Calculated properties

At the r2SCAN+U level, orthorhombic Y2VO5 (P212121) shows a cell volume (Z = 4) of 407.7 Å³.

According to r2SCANh, rhombohedral Tl2S (R3) has a volume of the unit cell (hexagonal axes, Z = 27) of 2490 Å³ and a volume per atom of 30.74 Å³.

At the PET-OMAD-S (machine-learned potential) level, Ca2SeTe (P-6m2) shows a conventional cell volume (4 atoms) of 139.7 Å³.

At the HSE03 level, orthorhombic Y4PbPTe2 (Imma) shows a unit-cell volume (Z = 4) of 899.4 Å³ and a volume per atom of 28.11 Å³.

At the PET-OMat-S (machine-learned potential) level, Pb4HgSeTe4 (R3m) shows a unit cell volume (hexagonal axes) of 1003 Å³, a number of atoms in the cell of 30 and a volume per atom of 33.43 Å³.

At the MACE-MPA-0 (machine-learned potential) level, orthorhombic Rb2Pd3Te4 (Fddd) shows a unit-cell volume (72 atoms) of 2301 Å³.

According to SevenNet-0 (machine-learned potential), tetragonal CsNaVF2Br4 (I-4m2) has a cell volume V (18 atoms) of 552.2 Å³.

At the r²SCAN level, tetragonal Ca10CuAg (I4/mmm) shows a conventional cell volume (24 atoms) of 867.6 Å³.